First-principles data

With DFT-PBEsol, we obtain for the strontium calcium sulfide SrCa$_{3}$S$_{4}$ (P4/mmm) a unit-cell volume of 188.5 Å³ and a number of atoms in the cell of 8.